Calculated properties

Calculations on the (100) surface of TiRhCu2 (I4/mmm) (7.1 Å film) with rVV10 yield a workfunction of 4.70 eV.

With r2SCAN meta-GGA, we obtain for ordered ScSe0.25S0.75 (Cmmm) a free-carrier plasma frequency of 4.0 eV, an rms Fermi velocity of 0.50 ×10⁶ m/s, a spin-summed density of states at the Fermi energy of 0.46 per eV per atom, an electron-phonon interaction constant λ_el-ph of 0.53, an electron-phonon coupling parameter for transport of 0.64 and a phonon energy ħω where cumulative λ_tr(ω) reaches λ_tr/2 of 18 meV.

With r2SCAN meta-GGA, we obtain for BaMn2N2 (P2_1/m) a maximum local moment m_max of 3.38 μB and a saturation magnetization of 0.00 T.

Calculations on Ti6CoNi5 (C2/m) with r2SCAN meta-GGA yield a crystallographic density D_x of 6.62 g/cc.

With r2SCAN meta-GGA, we obtain for Sr4PdGa3 (Pmm2) a CIELAB lightness L* of 74, a CIELAB a* of 3, a b* coordinate in CIELAB colour space of 2 and a colour coordinate C* (CIELAB) of 4.

With HSE12, we obtain for ZrCu2Zn (Fm-3m) a lowest zone-center optical phonon frequency (negative if imaginary) of 139.1 cm^-1.

Calculations on vacancy-mediated fluorine self-diffusion in KF (rock-salt, 1+ charge state) with RPA+ on r²SCAN's orbitals yield a migration energy for a nearest-neighbour jump of 3.76 Å of 0.73 eV.

With HSE06 hybrid DFT, we obtain for Ba4Cu2Sc2O9 (Fmmm) an optical dielectric constant of 4.31, a n of 2.08, a birefringence of 0.184, a below-bandgap Fresnel reflectance of 0.122 and an electronic polarizability of 34.1 Å³ per formula unit.